ScNbN2Br2 (space group Pmm2)
functional: PBE+D3(BJ)
unit-cell volume (6 atoms): 119.2 Å³

KSeH (space group R3m)
functional: r²SCAN+rVV10
unit-cell volume (hexagonal axes): 223.8 Å³
number of formula units Z: 3

NaAgO2 (space group C2/m)
functional: r2SCAN
unit-cell volume (Z = 2): 102.8 Å³

Ca2Pt4Ge3Bi (space group P-4m2)
functional: r2SCAN
unit-cell volume (Z = 1): 202.7 Å³